Simulation summary

Task: estimate the r²SCAN result for CaCu2BS4 in I-42m.
Answer: real part of the dielectric function at 633 nm 3.9 and imaginary part of the dielectric function at 633 nm 1.6